Calculated properties

Gd2RuOsP2O2 [P-4m2] by r²SCAN → g(EF) 0.23 per eV per atom
Ca3MgZn8 [R3m] by r²SCAN → g(EF) 0.40 per eV per atom
barium nickel silicide BaNi2Si2 [I4/mmm] by r²SCAN → g(EF) 0.47 per eV per atom
Sc-Rh-Pd-Bi compound ScRhPdBi [F-43m] by r²SCAN → g(EF) 0.57 per eV per atom
titanium ruthenium oxide TiRu7O16 [Immm] by r²SCAN → g(EF) 0.31 per eV per atom
lanthanum gold telluride La3AuTe2 [C2/m] by r2SCAN+rVV10 → g(EF) 0.89 per eV per atom
Ca-Zn-Ga compound Ca3Zn2Ga [P4/mmm] by r²SCAN → g(EF) 0.48 per eV per atom
Pt-Ag-Au compound Pt2Ag2Au3 [C2/m] by r²SCAN → g(EF) 0.35 per eV per atom
W3Mo [P2/m] by r²SCAN → g(EF) 0.42 per eV per atom
rhombohedral Gd2Fe17 [R-3m] by r²SCAN → g(EF) 0.47 per eV per atom
Rh-Pt-Cu compound RhPt2Cu [Cmmm] by r²SCAN → g(EF) 0.81 per eV per atom
Na3Cr2PaSe6 [C2/m] by r²SCAN → g(EF) 0.26 per eV per atom
La-Pt-Ga compound LaPtGa [P-6m2] by r²SCAN → g(EF) 0.59 per eV per atom
Sc-Ni-In compound Sc12NiIn3 [P4/mmm] by r²SCAN → g(EF) 0.82 per eV per atom
In4Se3S2 [C2/m] by r2SCAN+rVV10 → g(EF) 0.22 per eV per atom
manganese gallium aluminum selenide MnGa2AlSe6 [C2/c] by r²SCAN → g(EF) 0.22 per eV per atom